r2SCAN+rVV10 predicts that B1 barium sulphide has an energy above hull of 0.0 meV/atom, a cohesive energy of 5.10 eV/atom and a density of 4.31 g/cm³. In the lab, it shows a cohesive energy of 918 kJ/mol (heats of formation) and a density of 4.3 g/cm³ (cubic, 293 K).

r2SCAN+U+rVV10 gives Fe₂AuBr₈ (space group C2/m, No. 12) an energy above hull of 102 meV/atom, a density of 4.75 g/cm³ and a formation energy with spin-orbit coupling of -0.423 eV/atom.

r2SCAN+rVV10 predicts that Cs₂TiSe₃ (space group C2/m, No. 12) has an energy above hull of 24 meV/atom, a cohesive energy of 3.92 eV/atom and a density of 4.03 g/cm³.

r2SCAN gives SrCa₂H₆ (space group Immm, No. 71) an energy above hull of 39 meV/atom, a cohesive energy of 2.85 eV/atom and a density of 2.23 g/cm³.

r2SCAN+U predicts that K₂Sr₃Mn₂(P₂O₇)₃ (space group P2₁, No. 4) has an energy above hull of 6 meV/atom and a density of 3.36 g/cm³.

r2SCAN+rVV10 gives LiInCl₄ (space group C2/m, No. 12) an energy above hull of 8 meV/atom, a cohesive energy of 3.26 eV/atom and a density of 3.18 g/cm³.

r2SCAN+U+rVV10 predicts that C₂H₁₄Mn₂N₂O₁₀P₂ (space group P1, No. 1) has an energy above hull of 42 meV/atom and a density of 2.44 g/cm³.

r2SCAN+U gives CuSn(BO₃)₂ (space group P-1, No. 2) an energy above hull of 42 meV/atom, a density of 5.16 g/cm³ and a formation energy with spin-orbit coupling of -2.073 eV/atom.

r2SCAN predicts that CsK₂HgF₆ (space group P2₁/c, No. 14) has an energy above hull of 31 meV/atom, a cohesive energy of 3.13 eV/atom, a density of 4.31 g/cm³ and a formation energy with spin-orbit coupling of -2.323 eV/atom.

r2SCAN gives CsAcO₂ (space group R-3m, No. 166) an energy above hull of 0.0 meV/atom, a cohesive energy of 5.20 eV/atom, a density of 7.10 g/cm³ and a formation energy with spin-orbit coupling of -2.730 eV/atom.

r2SCAN+rVV10 predicts that Li2PbThCl8 (space group P-1) has an energy above hull of 84 meV/atom, a cohesive energy of 4.00 eV/atom, a density of 3.67 g/cm³ and a formation energy with spin-orbit coupling of -2.042 eV/atom.

r2SCAN+rVV10 gives Cs₄IrO₄ (space group I4/m, No. 87) an energy above hull of 9 meV/atom, a cohesive energy of 3.85 eV/atom, a density of 6.10 g/cm³ and a formation energy with spin-orbit coupling of -1.396 eV/atom.

r2SCAN+U gives Co₂Ti₃Nb(PO₄)₆ (space group R3, No. 146) an energy above hull of 42 meV/atom and a density of 3.43 g/cm³.

r2SCAN gives K₄CdV₅O₁₅Cl (space group P4, No. 75) an energy above hull of 0.0 meV/atom, a cohesive energy of 5.20 eV/atom and a density of 3.01 g/cm³.

r2SCAN+U gives Ba2SrCr2O8 (space group P1) an energy above hull of 7 meV/atom and a density of 5.03 g/cm³.

r2SCAN predicts that RbFeTiS₃ (space group Cmcm, No. 63) has an energy above hull of 1 meV/atom, a cohesive energy of 4.47 eV/atom and a density of 3.66 g/cm³.

r2SCAN+rVV10 predicts that Rb2YAcSe4 (space group P2/m) has an energy above hull of 23 meV/atom, a cohesive energy of 4.63 eV/atom, a density of 5.04 g/cm³ and a formation energy with spin-orbit coupling of -2.043 eV/atom.

r2SCAN+U predicts that FeV₃O₈ (space group C2, No. 5) has an energy above hull of 91 meV/atom and a density of 2.07 g/cm³.

r2SCAN+U gives Mg₂MnAsO₆ (space group P1, No. 1) an energy above hull of 92 meV/atom and a density of 4.65 g/cm³.

r2SCAN+rVV10 gives Cs₂MnSnTe₄ (space group Fddd, No. 70) an energy above hull of 4 meV/atom, a cohesive energy of 3.14 eV/atom, a density of 4.81 g/cm³ and a formation energy with spin-orbit coupling of -0.821 eV/atom.

r2SCAN gives Ruddlesden–Popper SrDy₂Al₂O₇ (remark: 4f levels left out) an energy above hull of 0.0 meV/atom and a density of 7.25 g/cm³.

r2SCAN+rVV10 gives Sr₂InGaTe₅ (space group Cmc2₁, No. 36) an energy above hull of 38 meV/atom, a cohesive energy of 3.56 eV/atom, a density of 5.63 g/cm³ and a formation energy with spin-orbit coupling of -1.099 eV/atom.

r2SCAN predicts that γ-lithium metaborate has an energy above hull of 0.0 meV/atom, a cohesive energy of 5.92 eV/atom and a density of 2.90 g/cm³. In experiments on LiBO2 (P21/c), the density is 2.18 g/cm³.

r2SCAN+rVV10 gives C₁₄H₁₄N₄S₂ (space group P2₁/c, No. 14) an energy above hull of 203 meV/atom, a cohesive energy of 4.89 eV/atom and a density of 1.48 g/cm³.

r2SCAN+U gives LaAlNpO₆ (space group P-31c, No. 163) an energy above hull of 46 meV/atom and a density of 6.64 g/cm³.

r2SCAN+U predicts that KSrNpO₄ (space group I4mm, No. 107) has an energy above hull of 52 meV/atom and a density of 5.84 g/cm³.

r2SCAN+rVV10 gives Rb₂NaVS₄ (space group Fddd, No. 70) an energy above hull of 45 meV/atom, a cohesive energy of 3.81 eV/atom and a density of 2.60 g/cm³.

r2SCAN+rVV10 predicts that PrAcS₃ (space group Pnma, No. 62) (remark: 4f levels left out) has an energy above hull of 0.0 meV/atom, a density of 5.94 g/cm³ and a formation energy with spin-orbit coupling of -2.471 eV/atom.

r2SCAN predicts that Ca₄PS₂Cl (space group I4/mmm, No. 139) has an energy above hull of 10 meV/atom, a cohesive energy of 4.56 eV/atom and a density of 2.53 g/cm³.

r2SCAN predicts that Sc2(SeO3)(SeO4)(TeO3) (space group P21/c) has an energy above hull of 21 meV/atom, a cohesive energy of 4.81 eV/atom, a density of 4.00 g/cm³ and a formation energy with spin-orbit coupling of -1.887 eV/atom.

r2SCAN+rVV10 predicts that C₇H₈Br₃N (space group P2₁/c, No. 14) has an energy above hull of 160 meV/atom, a cohesive energy of 4.43 eV/atom and a density of 2.44 g/cm³.

r2SCAN+U predicts that SrCoTaO₅ (space group C2/c, No. 15) has an energy above hull of 70 meV/atom, a density of 6.22 g/cm³ and a formation energy with spin-orbit coupling of -2.665 eV/atom.